Simulation summary

[r²SCAN] CaGaMgPt (space group Amm2, No. 38): colour CIELAB (L*) = 76, colour CIELAB (a*) = 7, colour CIELAB (b*) = 0.00, colour CIELAB (C*) = 7
[HSE] SSiY₂ (space group I4₁/amd, No. 141): theoretical band gap = 0.0 eV
[GGA-PBEsol] AlLu₃O₆ (space group Cmc2₁, No. 36), +2.4% biaxial strain in the (100) plane: volume = 13 Å³/atom
[GGA-PBEsol] YZnGa5 (space group P4/mmm): bulk modulus = 70 GPa
[r²SCAN] KAgGaF6 (space group C2): electrons per atom (filled shells, K 3p) = 6.0, band centre from the valence band top (filled shells, K 3p) = -10.36 eV, electrons per atom (filled shells, Ag 4d) = 9.3, band centre from the valence band top (filled shells, Ag 4d) = -2.34 eV, electrons per atom (filled shells, Ga 4s) = 0.4, band centre from the valence band top (filled shells, Ga 4s) = -6.14 eV
[GGA-PBEsol] Y2RuSi2 (space group P4/mbm): lowest optical phonon at the zone centre (negative if imaginary) = -53.07 cm⁻¹
[r²SCAN+rVV10] cubic perovskite KMgH₃(110) with a tetragonal V₈N(110) overlayer (remark: this method failed a lab check: work of separation): work of separation = 1.73 J/m²
[MACE-MPA-0 (machine-learned potential)] C₂NbTi₃ (space group R3̄m, No. 166): volume = 13 Å³/atom
[r²SCAN+U] AsClCo₂O₄ (space group P2₁/m, No. 11): energy of formation = -1.4 eV/atom
[HSE] AlGaO₃ (space group R32, No. 155), point defect Si(Al): transition level above valence band (+1/0) = 6.00 eV, transition level below conduction band (+1/0) = 0.03 eV
[r²SCAN] BFeMo (space group Pnma, No. 62): nearest neighbours (Fe–B) = 2.13 Å, nearest neighbours (Mo–B) = 2.34 Å
[GGA-PBEsol] BaSrCuAs2 (space group Cmc21), +3% shear strain between [001] and [010]: lowest optical phonon at the zone centre (negative if imaginary) = 52.57 cm⁻¹
[r²SCAN] Hf₄WZn₃ (space group P4/mmm, No. 123): states at the Fermi level per eV per atom of its element (Hf 5d) = 0.57, states at the Fermi level per eV per atom of its element (W 5d) = 0.55, states at the Fermi level per eV per atom of its element (Zn 3d) = 0.010
[r²SCAN] BaEu₂O₅Zn (space group Pnma, No. 62), at 300 K: lattice thermal conductivity (a) = 2.1 W/(m K), lattice thermal conductivity (b) = 3.0 W/(m K), lattice thermal conductivity (c) = 2.2 W/(m K)
[SevenNet-l3i5 (machine-learned potential)] Ir₂NP₃ (space group P2₁, No. 4) (remark: doubtful: it relaxed to a cell whose proportions differ from the given one's by over 8%): bulk modulus = 158 GPa
[r²SCAN+rVV10] CsPa₂S₅ (space group Immm, No. 71): states at the Fermi level per eV per atom of its element (Pa 6d) = 0.073, states at the Fermi level per eV per atom of its element (Pa 5f) = 0.97, states at the Fermi level per eV per atom of its element (S 3p) = 0.022
[r²SCAN+U+rVV10] Cl₄MnTl₂ (space group P2₁/m, No. 11): hole mass (along b) = 1.1 m_e, hole mass (at 6° from the normal to the ab plane) = 9.8 m_e, hole mass (at 6° from a) = 49 m_e
[MACE-MPA-0 (machine-learned potential)] InOScYb₂ (space group P4/mmm, No. 123): lowest optical phonon at the zone centre (negative if imaginary) = 56.92 cm⁻¹
[r²SCAN+rVV10 with HSE06 band edges] Se₆Sn₂Te (space group C2/m, No. 12), point defect V(Se), site 4i at 0.17 0 0.09 (remark: further charges may be stable): zero phonon line (hole capture at charge +1) = 0.37 eV, relaxation energy (hole capture at charge +1) = 0.46 eV, mean phonon energy (hole capture at charge +1) = 12 meV, lower bound on the Huang Rhys factor (hole capture at charge +1) = 38.0, classical barrier to nonradiative capture (hole capture at charge +1) = 0.00 eV
[r²SCAN] SSeV (space group Imma, No. 74): theoretical band gap = 0.0 eV
[r²SCAN] wurtzite-derived zinc silicon nitride: electrons per atom (filled shells, Zn 3d) = 10, band centre from the valence band top (filled shells, Zn 3d) = -5.06 eV, electrons per atom (filled shells, Si 3p) = 1.1, band centre from the valence band top (filled shells, Si 3p) = -4.78 eV, electrons per atom (filled shells, N 2p) = 4.7, band centre from the valence band top (filled shells, N 2p) = -3.16 eV
[SevenNet-0 (machine-learned potential)] AsCuSeSi (space group R3m, No. 160): lowest optical phonon at the zone centre (negative if imaginary) = 60.24 cm⁻¹
[r²SCAN+U] rocksalt nickel oxide: magnetisation = 0.00 T, lead of parallel spins over the best other order = -110 meV per magnetic atom
[HSEsol] gadolinium pyrogermanate (space group C2/m, No. 12), (110) surface plane, 16.6 Å film: net moment = 1.3 μB/atom